1. tetragonal BaCuO2 in P4/mmm, No. 123: DFT (r2SCAN) heat of formation -1.80 eV/atom
2. rhombohedral Cs2Cu3HfF12 in R-3m, No. 166: r2SCAN shifted to the HSE06 gap ordinary refractive index at 589 nm 1.51, refractive index n in the crystallographic c direction at λ = 589 nm 1.44